tetragonal Y3Si2 (P4/mbm, No. 127)
functional: r2SCAN
elastic modulus c11: 163 GPa
elastic modulus c12: 44.0 GPa
elastic modulus c13: 42.2 GPa
elastic modulus c33: 134 GPa
elastic modulus c44: 66.0 GPa
elastic modulus c66: 45.6 GPa

beta-bismuth(III) fluoride
functional: r2SCAN
elastic modulus c11: 137 GPa
elastic modulus c12: 79.3 GPa
elastic modulus c13: 47.7 GPa
elastic modulus c22: 195 GPa
elastic modulus c23: 55.0 GPa
elastic modulus c33: 42.5 GPa

triclinic YPdF5 (P-1, No. 2)
functional: r2SCAN
elastic modulus c11: 159 GPa
elastic modulus c12: 1.1 GPa
elastic modulus c13: 7.5 GPa
elastic modulus c22: 26.8 GPa
elastic modulus c23: 17.1 GPa
elastic modulus c33: 62.3 GPa

NiS3O9 (Cc)
functional: r2SCAN+U
elastic modulus c44: 17.3 GPa
elastic modulus c55: 23.2 GPa
elastic modulus c66: 7.4 GPa
elastic modulus c15: -1.8 GPa
elastic modulus c25: -3.2 GPa
elastic modulus c35: 6.7 GPa

Zr5TiRh6 (C2/m)
functional: r2SCAN
elastic modulus c44: 78.0 GPa
elastic modulus c55: 44.1 GPa
elastic modulus c66: 89.1 GPa
elastic modulus c15: 10.9 GPa
elastic modulus c25: -2.0 GPa
elastic modulus c35: -7.5 GPa

La6SbAs2Te3 (C2/m)
functional: r2SCAN+rVV10
elastic modulus c44: 67.0 GPa
elastic modulus c55: 28.5 GPa
elastic modulus c66: 23.7 GPa
elastic modulus c15: 20.3 GPa
elastic modulus c25: -11.0 GPa
elastic modulus c35: -8.3 GPa

orthorhombic YNi2In (Pmma, No. 51)
functional: r2SCAN
elastic modulus c11: 180 GPa
elastic modulus c12: 72.2 GPa
elastic modulus c13: 39.7 GPa
elastic modulus c22: 166 GPa
elastic modulus c23: 82.1 GPa
elastic modulus c33: 159 GPa

Cu3PSe2S2 (Pmn21)
functional: r2SCAN
elastic modulus c44: 30.1 GPa
elastic modulus c55: 28.9 GPa
elastic modulus c66: 32.1 GPa